Computed values

r²SCAN+U gives Ni2Pd3O8 [C2/m] a valence-band separation E_v1 − E_v2 within the VBM spin channel of 0.12 eV.